NbBS in R-3m was studied in rVV10, where its minimum optical phonon frequency ω_min at the Γ point (imaginary modes negative) equals 131.8 cm-1.

Within r²SCAN+D3(BJ), C24H20O4 in P21/c (at 2 GPa) is found to have a minimum optical phonon frequency ω_min at the Γ point (imaginary modes negative) of 35.37 cm-1.

MgZnSe2 in I-42d was studied in PBEsol, where its minimum optical phonon frequency ω_min at the Γ point (imaginary modes negative) equals 69.15 cm-1, its mean clamped-ion dielectric constant equals 5.863 and its zero-frequency electronic refractive index (directional average) equals 2.421.

Within r2SCAN, MgZn4O5 in C2/m is found to have a minimum optical phonon frequency ω_min at the Γ point (imaginary modes negative) of 126.9 cm-1, a lattice thermal conductivity at room temperature, averaged over x, y and z of 8.142 W/(m·K) and an isotropic average of the lattice thermal conductivity tensor at room temperature in the absence of isotopic disorder of 8.217 W/(m·K).

Ga4Te3Se in P3m1 (+0.75% shear strain between [0001] and [11-20]) was studied in HSE06+D3, where its minimum optical phonon frequency ω_min at the Γ point (imaginary modes negative) equals 15.96 cm-1.

Fe6ZnGe in P4/mmm (biaxially strained by -0.8% in the (001) plane) was studied in r2SCAN, where its minimum optical phonon frequency ω_min at the Γ point (imaginary modes negative) equals 151.6 cm-1.

Within rigid-ion Morse (force field), Ni2SiO4 (dinickel orthosilicate) in Fd-3m (biaxially strained by +3% in the (111) plane) is found to have a minimum optical phonon frequency ω_min at the Γ point (imaginary modes negative) of 136.1 cm-1.

Within rVV10, C8H6I4 in P-1 (pressurized to 1.5 GPa) is found to have a minimum optical phonon frequency ω_min at the Γ point (imaginary modes negative) of 31.30 cm-1.

Within HSE06, In2GaAlP4 in Pm (ε_[010] = -2%, uniaxial) is found to have a minimum optical phonon frequency ω_min at the Γ point (imaginary modes negative) of 57.20 cm-1.

ZnIn4N4S in R3m (biaxially strained by -1% in the (0001) plane) was studied in PBEsol, where its minimum optical phonon frequency ω_min at the Γ point (imaginary modes negative) equals 41.18 cm-1.

BaPbS2 in Pm (same cell size and shape as BaSnS2) was studied in PET-OMAD-S (machine-learned potential), where its minimum optical phonon frequency ω_min at the Γ point (imaginary modes negative) equals 48.10 cm-1.

stannite Cu2CdGeTe4 (pressurized to 1.5 GPa) was studied in r2SCAN, where its minimum optical phonon frequency ω_min at the Γ point (imaginary modes negative) equals 41.14 cm-1.